| formula | symmetry | system | functional | remark | result |
|---|---|---|---|---|---|
| As2Te5 | C2/m | - | HSE06+D3(BJ) | - | electronic density of states near the Fermi level (within about 0.2 eV) 0.038 states/eV per atom |
| intermetallic Sc₂MnAl | P4/mmm, tetragonal | - | DFT-r2SCAN | - | calculated energy gap 0.0 eV |
| BaAl2O4 | P6322 | O 1s core level, reference: IrO2, in space group 136 | DFT-r2SCAN | - | binding energy with respect to the top of the valence band 528.33 eV; core-level binding energy shift -1.67 eV; initial-state core-level shift -4.25 eV; screening contribution to the core-level shift 2.59 eV |
| barium manganese sulfide BaMn₃S₄ | Cmc2₁, orthorhombic | - | DFT-r2SCAN | - | E_f -1.4 eV atom⁻¹ |
| potassium barium vanadium sulfide K₄BaV₂S₈ | Ibam, orthorhombic | - | r²SCAN+rVV10 | - | avg. on-site spring constant k of K 26 N/m; avg. on-site spring constant k of Ba 77 N/m; avg. on-site spring constant k of V 414 N/m; avg. on-site spring constant k of S 124 N/m |
| intermetallic MgNbOsAl | F4̄3m, cubic | 600 K | DFT-r2SCAN | - | third-order anharmonic force in classically sampled thermal configurations as a percent of the harmonic force 15; 100 × τ_4ph⁻¹/τ_total⁻¹ for heat-carrying modes 6; percentage of lattice thermal conductivity from wave-like tunnelling 3 |
| intermetallic Ti₃Nb₂Rh₂ | I4/mmm, tetragonal | - | DFT-r2SCAN | - | ratio of absorption cross-section to particle volume for a small sphere suspended in water at wavelengths of 400 to 700 nm 13 μm²/μm³; ratio of absorption cross-section to particle volume for a small sphere suspended in water at wavelengths of 700 to 1350 nm 3.2 μm²/μm³ |
| Sr(BF4)(PF6) | P-62m | - | DFT-r2SCAN | has imaginary modes | minimum phonon frequency (negative if imaginary) -45 cm^-1; phonon cutoff frequency 1151 cm^-1; highest LO phonon frequency at Γ 1135 cm^-1 |
| CaRhF6 | R-3 | - | DFT-r2SCAN | - | zz component of the Ca electric-field-gradient tensor in its principal axis system -0.54 ×10²¹ V/m²; EFG asymmetry parameter η at the Ca site 0.00; magnitude of the Ca quadrupole coupling constant 0.536 MHz; highest pure quadrupole resonance frequency of calcium 0.115 MHz; zz component of the Rh electric-field-gradient tensor in its principal axis system 24.3 ×10²¹ V/m²; EFG asymmetry parameter η at the Rh site 0.00 |
| intermetallic NiIrZn | C2/m, monoclinic | - | DFT-r2SCAN | - | hyperbolic bandwidth 0.00 eV; interband ε_2 averaged over 800–2500 nm 57 |
| Ti₃FeIr₂GaAl₂ | Amm2, orthorhombic | - | DFT-r2SCAN | - | mean atoms-in-molecules (AIM) basin volume for Ti 9.9 Å3; mean atoms-in-molecules (AIM) basin volume for Fe 20.3 Å3; mean atoms-in-molecules (AIM) basin volume for Ir 25.6 Å3; mean atoms-in-molecules (AIM) basin volume for Ga 15.1 Å3; mean atoms-in-molecules (AIM) basin volume for Al 8.3 Å3 |
| Hf(SeO₃)₂ (102̄) surface | P2₁/c, monoclinic | top layer O, then O and O, from the bulk band edges | DFT-r2SCAN | - | surface electron affinity (EA) 3.6 eV |
| intermetallic Sr₃Zn₂Ga | P4/mmm, tetragonal | - | DFT-r2SCAN | - | density of states at the Fermi level 0.59 per eV per atom |
| GaAl₂NP₂ | P3m1, trigonal | +1% isotropic strain within the (0001) plane | DFT-r2SCAN | - | lowest zone-center optical phonon frequency (negative if imaginary) 91.06 cm^-1 |
| BaCdAsF | P4/nmm, tetragonal | n-type carriers | HSE06+SOC | - | peak τ-scaled power factor σS²/τ at 600 K under the constraint abs(S) ≥ 100 μV K⁻¹ 9.7 ×10¹⁰ W/(m K² s); peak τ-scaled power factor σS²/τ at 900 K under the constraint abs(S) ≥ 100 μV K⁻¹ 22 ×10¹⁰ W/(m K² s) |
| P63/mmc Er(10-11) on Fm-3m CdF2(111) | - | - | r²SCAN+rVV10 | this method failed a lab check: work of separation | W_sep 3.73 J/m^2 |
| calcium platinum hafnium oxide Ca₂₃PtHf₄O₃₂ | Cmmm, orthorhombic | - | DFT-r2SCAN | - | B_0 110 GPa |
| chalcopyrite In₀.₅Ga₀.₅P | - | O substitutional on P (O_P) | r²SCAN with HSE06 band edges | further charges may be stable | 300 K emission peak width (FWHM) for capture of a VBM hole by the -1 charge state 0.32 eV |
| 40.1Ta₂O₅-39.4HfO₂-14.6ZrO₂-5.8Nb₂O₅ glass (mol%) | - | - | r²SCAN+rVV10 | a learned potential made the glass; this method failed its lab check; its conductivities tend to be low | k_AF (T = 600 K) 0.850 W/(m K) |
| Mg14ZrCu | P-6m2 | - | DFT-r2SCAN | - | magnitude of the Cu quadrupole coupling constant 4.92 MHz; highest pure quadrupole resonance frequency of copper 2.46 MHz |
| TiGe2O6 | P42/mnm | - | HSE06, on the structure from r²SCANh, of the electrons alone, at long wavelengths | - | refractive index n (HSE06) 2.132; birefringence at the HSE06 level 0.142 |
| Na4MnPu3Se8 | R-3m | - | r²SCAN+rVV10 | - | mean atoms-in-molecules (AIM) basin volume for Na 9.5 Å3; mean atoms-in-molecules (AIM) basin volume for Mn 13.3 Å3; mean atoms-in-molecules (AIM) basin volume for Pu 20.7 Å3; mean atoms-in-molecules (AIM) basin volume for Se 36.1 Å3 |
| intermetallic PdAuIn₂ (101̄1) surface | P3̄m1, trigonal | top layer half a layer of Pd, then In | DFT-r2SCAN | - | shift of the outer Pd atoms toward the vacuum, relative to the slab midplane -0.30 angstrom |
| cadmium mercury zinc sulfide CdHg₂ZnS₄ | I4̄2m, tetragonal | - | PBEsol0+SOC | - | calculated energy gap 2.0 eV |
| lanthanum magnesium copper phosphide LaMgCuP₂ | P3m1, trigonal | - | r²SCAN shifted to the HSE06 gap | - | calculated energy difference ΔE (absorption onset minus band gap) 0.79 eV; photon energy hν at the 10 per micron onset of direct absorption 2.04 eV; direct optical absorption coefficient α at λ = 589 nm 18 per μm; ideal solar conversion efficiency of a 0.5 micron thick PV cell without phonon-assisted absorption 12.5 % |
| magnesium cadmium arsenide Mg₂CdAs₂ | P3m1, trigonal | - | DFT-r2SCAN | - | distance to the convex hull 34 meV per atom; atomization energy per atom 2.60 eV atom⁻¹; density 4.75 g/cm^3 |
| C₁₀H₁₈Cl₂O₂ | P2₁, monoclinic | - | r²SCAN+rVV10 | - | E_f -0.3 eV atom⁻¹ |
| calcium bismuth fluoride CaBi₂F₁₁ | Ibam, orthorhombic | - | DFT-r2SCAN | - | unscreened plasma energy of the conduction electrons 1.62 eV; lowest bare plasma energy over all polarisations 0.53 eV; lowest plasmon energy 1.47 eV; onset of interband transitions 0.65 eV; transparency bandwidth above the plasmon resonance 3.83 eV; solar absorptivity of the opaque material 85 % |
| potassium cadmium oxide K₆CdO₄ | P6₃mc, hexagonal | - | DFT-r2SCAN | - | calculated energy gap 2.2 eV |
| InMoO₄F | C2/m, monoclinic | vanadium substitutional on Mo, site fraction 1/4 | DFT-PBEsol | - | total spin moment m_s of the cell 1 μ_B; largest single-site spin moment (m_max) 0.275 μ_B |
| potassium silver oxide KAgO₂ | C2/m, monoclinic | - | PBEsol+D3 | doubtful: it relaxed to a cell whose proportions differ from the given one's by over 8% | hole effective mass (harmonic mean over directions) 1.672 m0; Hill-averaged shear modulus G_H 23.61 GPa; VRH Young's modulus 61.59 GPa; isotropic Poisson ratio (VRH) 0.304; polycrystalline longitudinal sound velocity 4.146 km s⁻¹ |
| lithium uranium iodide Li₂UI₆ | P3̄1m, trigonal | - | r²SCAN+rVV10 | - | distance to the convex hull 0.0 meV per atom; atomization energy per atom 3.22 eV atom⁻¹; density 5.18 g/cm^3; formation enthalpy with spin-orbit coupling -1.212 eV atom⁻¹ |